Formula	Symmetry	Case	Method	Remark	Highest optical phonon frequency at Γ [cm-1]
PoAsBr	P3m1, No. 156	-	rev-vdW-DF2	without LO-TO splitting	202
SiPdGe	Pnma, No. 62	-	PET-OMat-S (machine-learned potential)	without LO-TO splitting	344
In2GeO	R-3m	-	DFT-r2SCAN	without LO-TO splitting	579
Ga2Se2Te	I41md	-4.5% biaxial strain in the (110) plane, other dimensions held	DFT-HSE06	without LO-TO splitting	300
Co3Cu2AgSb6	R-3, No. 148	-	PET-OMat-S (machine-learned potential)	without LO-TO splitting	219
AgAsF4	P4/mmm, No. 123	-	DFT-PBEsol	without LO-TO splitting	398
TlAsF6	R-3, No. 148	biaxial ε∥ = +3%, (11-20) plane	DFT-r2SCAN	without LO-TO splitting	669
Sc3Zn	I4/mmm	-	PET-OMat-S (machine-learned potential)	without LO-TO splitting	246